MgFeInO4 (Imma, No. 74), at a temperature of 300 K
functional: r²SCAN+U
phonon frequency below which 50% of the heat is carried for a grain size of 100 nm: 100 cm-1
phonon frequency below which 90% of the heat is carried for a grain size of 100 nm: 264 cm-1

ilmenite-type TlSbO3 (R-3)
functional: r²SCAN+rVV10
mean force-constant self-term for Tl: 53 N/m
mean force-constant self-term for Sb: 577 N/m
mean force-constant self-term for O: 222 N/m

hexagonal close-packed terbium
functional: optB88-vdW
elastic constant C33: 84.8 GPa
elastic constant C44: 21.3 GPa
elastic constant C66: 24.5 GPa
measured: C33 74.4 GPa (single crystal), C44 21.4 GPa (α, hcp, single crystal, 300 K, adiabatic)

KGeVTe3 (P21/m, No. 11)
functional: r²SCAN with spin–orbit coupling
V orbital moment for magnetization along the b axis: -0.009 μ_B

ordered Cu3Sn0.5Ge0.5 (Pmm2, No. 25)
functional: r2SCAN meta-GGA
real permittivity ε′ at 633 nm: 0.55
imaginary dielectric function ε_2(633 nm): 17

ZrPdGa2 (Cmcm, No. 63)
functional: r2SCAN meta-GGA
interband contribution to ε_2 at 3 eV: 14
interband contribution to ε_2 at 5 eV: 13

Ag2TeCl6 (P-31m, No. 162)
functional: r²SCAN+rVV10
volume per atom: 24.7 Å³/atom

Zr(0001)/YOF(0001)
functional: r²SCAN+rVV10
remark: this method failed a lab check: a work of adhesion's change between two substrates
separation work: 0.80 J/m²
work of adhesion (capped at twice the metal surface energy): 0.80 J/m²
contact angle θ: 126 °

cubic TiN(100)/tetragonal Ba2ZnN2(001) Schottky contact, fit 2
functional: r²SCAN+rVV10 with HSE06 band edges
remark: this method failed a lab check: a barrier's change between two metals on one substrate
φ_Bn: 0.560 eV
φ_Bp: 0.623 eV

WMo2Te2Se4 (P3m1, No. 156)
functional: r²SCAN+rVV10
formation enthalpy: -0.52 eV per atom

Ti2IrAl3 (P63/mmc, No. 194), substitutional Ag impurity at the Ir site, 1/6 substitution
functional: AM05
DOS near E_F (about ±0.4 eV): 0.980 states/eV per atom
spin polarization ratio near the Fermi energy: -0.76 %
max. atomic spin moment m_s: 0.219 μ_B

Zr2NbGe (P4/mmm, No. 123)
functional: r2SCAN meta-GGA
Zr-site V_zz: 3.47 ×10²¹ V/m²
asymmetry parameter of the electric field gradient at Zr: 0.00
absolute value of eQV_zz/h at the zirconium nucleus: 14.8 MHz
highest nuclear quadrupole resonance frequency of zirconium: 4.43 MHz
Nb-site V_zz: 6.25 ×10²¹ V/m²
asymmetry parameter of the electric field gradient at Nb: 0.00

CsRbOsO2F4 (Cm, No. 8)
functional: r2SCAN meta-GGA
ω_max(Γ) of the simulation cell: 950.9 cm-1
ΔH_mix relative to Rb2OsO2F4 (C2/m) and Cs2OsO2F4 (C2/m): 7.016 meV atom⁻¹

Fe2PdPt (Cmmm)
functional: r2SCAN meta-GGA
L* (CIELAB colour): 82
colour parameter a*: -1
yellowness (b*): 3
C*_ab: 3

Mg3Sn2O7 (Cmc21)
functional: r2SCAN meta-GGA
calculated minimum vertical gap between the valence and conduction bands: 3.39 eV
calculated energy gap including spin-orbit interaction: 3.28 eV

chalcopyrite zinc germanium arsenide, antisite As on the Zn sublattice, at the defect's most favorable μ limit
functional: r²SCAN with HSE06 band edges
remark: further charges may be stable
formation energy in the +2 charge state with the Fermi level at the valence band maximum: 1.18 eV
formation energy in the +1 charge state with the Fermi level at the valence band maximum: 1.32 eV
formation energy in the 0 charge state with the Fermi level at the valence band maximum: 2.25 eV
formation energy in the -1 charge state with the Fermi level at the valence band maximum: 3.18 eV
formation energy in the -2 charge state with the Fermi level at the valence band maximum: 4.60 eV
formation energy in the -3 charge state with the Fermi level at the valence band maximum: 5.93 eV

BaGaAl (P4/nmm)
functional: r2SCAN meta-GGA
mean net atomic charge of Ba from Bader analysis: 1.08 e
mean net atomic charge of Ga from Bader analysis: -1.51 e
mean net atomic charge of Al from Bader analysis: 0.43 e

Mg3(PO4)2 (P-1)
functional: r2SCAN meta-GGA
ΔE_hull: 15 meV atom⁻¹
crystal binding energy relative to isolated atoms: 5.50 eV per atom
mass per unit volume: 3.09 g/cm^3
measured: Mg3(PO4)2 (farringtonite, P21/c): density 2.74 g/cm³ (measured specific gravity)

Cs2Rb2ZnBi2 (R-3m)
functional: r²SCAN+rVV10
average frequency weighted by the Cs partial VDOS: 49 cm-1
average frequency weighted by the Rb partial VDOS: 55 cm-1
average frequency weighted by the Zn partial VDOS: 124 cm-1
average frequency weighted by the Bi partial VDOS: 57 cm-1

Ba2Pd6AlAs (R-3m, No. 166)
functional: r2SCAN meta-GGA
absolute value of eQV_zz/h at the aluminum nucleus: 20.0 MHz
highest nuclear quadrupole resonance frequency of aluminum: 5.99 MHz
As-site V_zz: 2.51 ×10²¹ V/m²
asymmetry parameter of the electric field gradient at As: 0.00
absolute value of eQV_zz/h at the arsenic nucleus: 18.9 MHz
highest nuclear quadrupole resonance frequency of arsenic: 9.44 MHz

KTlCu2Cl4 (I222, No. 23)
functional: r2SCAN meta-GGA
hole eff. mass (directional harmonic avg.): 1.653 m0

Sc4Se3S2 (R-3m)
functional: r²SCAN+rVV10, from the Fermi surface
mean intraband plasma frequency: 2.31 eV

Ni9Sn2Sb (P4/mmm, No. 123), substitutional Au impurity at the Ni site (site 4 of 4), 1/36 substitution
functional: r²SCAN+rVV10
DOS near E_F (about ±0.4 eV): 0.601 states/eV per atom

ordered Mg0.75Zn0.25O (Pm-3m, No. 221), (310) facet, top layer half a plane of Mg2O2, then MgZnO2, from the bulk band edges
functional: r2SCAN meta-GGA
surface EA: 1.50 eV

WMo2S4Te2 (Cm, No. 8)
functional: r²SCAN+D3(BJ)
lowest optical-branch frequency at the BZ center (negative for an imaginary mode): 90.60 cm-1
ε_∞ (isotropic average): 13.04
long-wavelength index of refraction (isotropic average): 3.612

BiTaO4 (bismuth tantalate) (I41/a, No. 88)
functional: r2SCAN meta-GGA
Froehlich coupling parameter of the electron polaron: 3.39
electron polaron binding energy: 192 meV
dimensionless Fröhlich hole–phonon coupling constant: 3.31
E_b (hole polaron): 188 meV

anatase titanium dioxide (I41/amd, No. 141), defect pair of a substitutional Nb impurity at the Ti site and a substitutional Y impurity at the Ti site
functional: HSE06 hybrid DFT
remark: the host may rearrange around Nb_Ti–Y_Ti(+2)
magnetic moment (q = +2): 2 μ_B

AgZnPS4 (Pna21, No. 33), antisite S on the Zn sublattice, at the defect's most favorable μ limit
functional: r²SCAN with HSE06 band edges
formation energy in the +2 charge state with the Fermi level at the valence band maximum: 0.99 eV
formation energy in the +1 charge state with the Fermi level at the valence band maximum: 1.07 eV
formation energy in the 0 charge state with the Fermi level at the valence band maximum: 1.44 eV
formation energy in the -1 charge state with the Fermi level at the valence band maximum: 3.03 eV
formation energy in the -2 charge state with the Fermi level at the valence band maximum: 5.14 eV

Gd4Si2O7S3 (I41/amd, No. 141)
functional: HSE06 hybrid DFT
calculated band gap: 3.39 eV

Ag2GaBO4 (I-4, No. 82), O vacancy defect
functional: HSE06 hybrid DFT
remark: further charges may be stable
(2+/0) level relative to the valence band maximum: 1.33 eV
(2+/0) level's depth below the conduction band minimum: 0.74 eV

Zr2Pd3Au2 (C2/m)
functional: r2SCAN meta-GGA
DOS at E_F: 0.38 per eV per atom

Ag3TeSe (R-3m, No. 166)
functional: r²SCAN+rVV10
Ag-site V_zz: -17.2 ×10²¹ V/m²
asymmetry parameter of the electric field gradient at Ag: 0.21
Te-site V_zz: 45.2 ×10²¹ V/m²
asymmetry parameter of the electric field gradient at Te: 0.00
Se-site V_zz: 7.83 ×10²¹ V/m²
asymmetry parameter of the electric field gradient at Se: 0.00